Computed values

trigonal SnI$_2$ (P$\bar{3}$m1, #164)
functional: HSE06+D3
cell volume V: 116.2 Å³
number of formula units Z: 1

tetragonal Ca$_{14}$CdZnO$_{16}$ (P4mm, #99)
functional: hybrid DFT (HSE06)
cell volume V (32 atoms): 432.6 Å³

CuUNS (P4/nmm)
functional: DFT (r2SCAN)
cell volume V (Z = 2): 124.2 Å³

tetragonal Ti$_4$V$_4$C$_3$N (I4mm, #107)
functional: DFT (r2SCAN)
cell volume V: 274.4 Å³
number of formula units Z: 2
volume per atom: 11.43 Å³

cubic Mo (Im$\bar{3}$m, #229)
functional: DFT (r2SCAN)
cell volume V (2 atoms): 31.25 Å³
volume per atom: 15.62 Å³

monoclinic CsKIn$_2$O$_2$ (Cm, #8)
functional: hybrid DFT (HSE06)
cell volume V: 314.6 Å³
number of formula units Z: 2

orthorhombic LaInO$_3$ (Imma, #74)
functional: DFT (r2SCAN)
cell volume V: 282.6 Å³
number of formula units Z: 4

orthorhombic La$_{12}$Ni$_6$O$_{25}$ (C222, #21)
functional: DFT (r2SCAN)
cell volume V: 1140 Å³
number of atoms in the cell: 86

BiSbTe2Cl2 (Pm)
functional: rVV10
cell volume V (6 atoms): 195.7 Å³

orthorhombic RbPd$_4$S$_2$ (Cmmm, #65)
functional: DFT (r2SCAN)
cell volume V (14 atoms): 277.2 Å³

hexagonal CdSe
functional: r2SCAN+rVV10
cell volume V (Z = 2): 113.6 Å³
volume per atom: 28.41 Å³

Ba3As2Bi (P-62m)
functional: DFT (r2SCAN)
cell volume V: 476.0 Å³
number of formula units Z: 2
volume per atom: 39.67 Å³

rhombohedral CsLaNF (R3m, #160)
functional: PET-MAD-S 1.6+D3(BJ) (machine-learned potential)
cell volume V (hexagonal axes): 266.0 Å³
number of formula units Z: 3
volume per atom: 22.17 Å³

Laves phase CsBi$_2$
functional: revPBE
cell volume V (24 atoms): 992.2 Å³

rhombohedral Cs$_2$HgHfCl$_6$ (R$\bar{3}$m, #166)
functional: r2SCAN+rVV10
cell volume V (hexagonal axes): 2334 Å³
number of formula units Z: 6

Cs2HgSn3Se8 (P212121)
functional: revPBE+D3
cell volume V (56 atoms): 1829 Å³
volume per atom: 32.66 Å³

rhombohedral In$_2$Ga$_2$N$_3$Sb (R3m, #160)
functional: hybrid DFT (HSE06)
cell volume V (hexagonal axes): 411.7 Å³
number of formula units Z: 3

GaSbAs2 (P-4m2)
functional: PET-OMAD-S (machine-learned potential)
cell volume V (Z = 1): 108.3 Å³

monoclinic Mo$_2$SiGe$_3$ (Pm, #6)
functional: DFT-PBEsol
cell volume V: 181.2 Å³
number of formula units Z: 2
volume per atom: 15.10 Å³

cubic CdF$_2$
functional: DFT (r2SCAN)
cell volume V (Z = 4): 156.5 Å³

hexagonal CaCdAsCl (P$\bar{6}$m2, #187)
functional: MACE-MPA-0 (machine-learned potential)
cell volume V (Z = 1): 115.9 Å³

tetragonal HfMo$_5$Ga$_2$ (P$\bar{4}$m2, #115)
functional: SOGGA
cell volume V: 122.9 Å³
number of atoms in the cell: 8

cubic perovskite CsSnCl$_3$
functional: rev-vdW-DF2
cell volume V: 171.2 Å³
number of formula units Z: 1

Er₂CuB₄O₁₀ (P2₁/c)
functional: DFT (r2SCAN)
cell volume V: 302.9 Å³
number of atoms in the cell: 34

tetragonal Mn$_2$Al$_3$Si$_2$ (I4/mmm, #139)
functional: DFT (r2SCAN)
cell volume V: 174.0 Å³
number of atoms in the cell: 14
volume per atom: 12.43 Å³

cubic PbTiO$_3$
functional: r2SCAN+rVV10
cell volume V (Z = 1): 60.40 Å³

ZrTaSi (I4/mmm)
functional: DFT (r2SCAN)
cell volume V: 218.0 Å³
number of atoms in the cell: 12
volume per atom: 18.17 Å³

orthorhombic Ba$_3$Br$_5$F (Amm2, #38)
functional: r2SCAN+rVV10
cell volume V (Z = 2): 542.9 Å³

rhombohedral KNaO$_6$At$_2$ (R3, #146)
functional: PBEsol0
cell volume V (hexagonal axes): 468.3 Å³
number of formula units Z: 3

low-temperature orthorhombic La$_2$NiO$_4$
functional: hybrid DFT (HSE06)
cell volume V: 379.7 Å³
number of formula units Z: 4

tetragonal LaCuHf$_2$O$_6$ (P4/mmm, #123)
functional: DFT-PBE
cell volume V (Z = 1): 138.0 Å³

rock-salt ScN (Fm-3m)
functional: DFT-PBE
cell volume V: 91.49 Å³
number of atoms in the cell: 8
volume per atom: 11.44 Å³